| Formula | Symmetry | Method | Result |
|---|---|---|---|
| ferroelectric LiTaO3 | R3c | HSE06 | unit cell volume (hexagonal axes) 315.0 Å³; number of atoms in the cell 30; volume per atom 10.50 Å³ |
| Pt4Sn | I4/m | r²SCAN | unit-cell volume 161.6 Å³; number of formula units Z 2; volume per atom 16.16 Å³ |
| CsHg4I | F-43m | r²SCAN | unit cell volume 862.8 Å³; number of formula units Z 4 |
| Fe2NiAl | P42/mmc | r²SCAN | unit cell volume 93.84 Å³; number of formula units Z 2 |
| Rh2O3 | Pbcn | r²SCAN | unit cell volume (20 atoms) 203.0 Å³ |
| Rb2SeS4 | C2/m | r2SCAN+rVV10 | volume of the conventional unit cell 381.6 Å³; number of atoms in the cell 14; volume per atom 27.26 Å³ |
| KFeTiF6 | Imma | PBE+U | volume of the unit cell 597.6 Å³; number of atoms in the cell 36; volume per atom 16.60 Å³ |
| NaYTeS | R3m | r2SCAN+rVV10 | cell volume (hexagonal axes) 317.6 Å³; number of formula units Z 3; volume per atom 26.47 Å³ |
| ZnScGaTiO6 | P21/m | r²SCAN | volume of the unit cell 229.2 Å³; number of atoms in the cell 20; volume per atom 11.46 Å³ |
| TiIrRuCu | Pmmm | LDA | unit cell volume (4 atoms) 52.39 Å³; volume per atom 13.10 Å³ |
| PtAu2Cu | Cmmm | MS-PBEl | volume of the unit cell (8 atoms) 121.6 Å³ |
| AgCd | P4/mmm | HSE06 | unit-cell volume (Z = 1) 38.34 Å³; volume per atom 19.17 Å³ |
| HoAu4 | Pnma | PBE | unit cell volume (Z = 4) 391.0 Å³ |
| MnHfO4 | P2/c | r2SCAN+U | volume of the unit cell (Z = 2) 123.0 Å³; volume per atom 10.25 Å³ |
| B2Al2P3Sb | Amm2 | r²SCAN | cell volume 282.5 Å³; number of formula units Z 2 |
| WRhCo2 | P4/mmm | PET-OMat-S (machine-learned potential) | unit cell volume (Z = 1) 50.40 Å³; volume per atom 12.60 Å³ |
| Ti3Ir2In3 | P-62m | PBEsol | conventional cell volume (8 atoms) 138.4 Å³; volume per atom 17.29 Å³ |
| SnSb2Br2 | R-3m | rev-vdW-DF2 | cell volume V (hexagonal axes) 516.3 Å³; number of formula units Z 3; volume per atom 34.42 Å³ |
| cubic NiCr2O4 | - | rigid-ion Morse (force field) | cell volume V 587.9 Å³; number of atoms in the cell 56 |
| La6Ge2Se3S | C2/m | r2SCAN+rVV10 | cell volume V 688.6 Å³; number of formula units Z 2 |
| BiGaO3 | Pm | r2SCAN+rVV10 | unit cell volume 64.20 Å³; number of formula units Z 1; volume per atom 12.84 Å³ |
| NdOs3IrSb12 | R-3 | r²SCAN | conventional cell volume (hexagonal axes, Z = 3) 1228 Å³ |
| Fe2Si | P-3m1 | PBE | cell volume 65.28 Å³; number of atoms in the cell 6 |
| Sr3Zn2Sc2As2O5 | I4/mmm | r²SCAN | unit cell volume 461.7 Å³; number of atoms in the cell 28; volume per atom 16.49 Å³ |